DFT results

1. Pb5SnSeTe2S3 [#6]: HSE06 energy of mixing from SnPb5SeTe5 and SnPb5SeS5 in the Pm structure 38.59 meV/atom